r2SCAN+U run on monoclinic K₂TlPuBr₆ (P2₁/c, no. 14) finished: field gradient Vzz (K) = 0.96 ×10²¹ V/m², field gradient's asymmetry (K) = 0.77, quadrupole coupling size (K) = 1.40 MHz, highest NQR line (K) = 0.769 MHz, field gradient Vzz (Tl) = -3.61 ×10²¹ V/m², field gradient's asymmetry (Tl) = 0.36
r2SCAN+rVV10 run on rhombohedral CaLaSeS (R3m, no. 160) finished: field gradient Vzz (Ca) = 0.14 ×10²¹ V/m², field gradient's asymmetry (Ca) = 0.00, quadrupole coupling size (Ca) = 0.134 MHz, highest NQR line (Ca) = 0.029 MHz, field gradient Vzz (La) = -1.88 ×10²¹ V/m², field gradient's asymmetry (La) = 0.00
r2SCAN+rVV10 run on monoclinic CaPaCl₆ (C2/m, no. 12) finished: field gradient Vzz (Ca) = -1.14 ×10²¹ V/m², field gradient's asymmetry (Ca) = 0.15, quadrupole coupling size (Ca) = 1.12 MHz, highest NQR line (Ca) = 0.240 MHz
r²SCAN run on Ni4ZnAl3 (P4/mmm) finished: field gradient Vzz (Zn) = -0.24 ×10²¹ V/m², field gradient's asymmetry (Zn) = 0.00, quadrupole coupling size (Zn) = 0.703 MHz, highest NQR line (Zn) = 0.211 MHz